Computed values

[r2SCAN] Ti₄MoBC₄ (I4/m): total magnetic moment per formula unit = 0.00 μB
[r2SCAN+rVV10] NbCo₂CdP₃ (P4/nmm) (remark: the magnetic order is undecided): total magnetic moment per formula unit = 0.75 μB
[r2SCAN] NbRuCoTi (F4̄3m) (remark: not the ground state): total magnetic moment per formula unit = 1.74 μB
[PBE] Pb₂WO₅ (C2/m): total magnetic moment per formula unit = 0.00 μB
[PBE] alpha-Sr2VO4 (I4/mmm) (remark: other calculations of this phase find no net moment): total magnetic moment per formula unit = 0.83 μB
[r2SCAN+rVV10] AgLaOTe (P4/nmm): total magnetic moment per formula unit = 0.00 μB
[r2SCAN] BaSn₂Ge (Cmcm): total magnetic moment per formula unit = 0.00 μB
[WC] Na₂TiCrTe₄ (P2/m) (remark: another spin order may be lower): total magnetic moment per formula unit = 4.00 μB
[r2SCAN] Fe₃Al (P6₃/mmc): total magnetic moment per formula unit = 7.34 μB
[HSE06] LaB3O6 (Pca21): total magnetic moment per formula unit = 0.00 μB
[r2SCANh] CuSi2N3 (Cmc21): total magnetic moment per formula unit = 0.00 μB
[HSE06] CeMn2Hf2O8 (C2/m): total magnetic moment per formula unit = 0.00 μB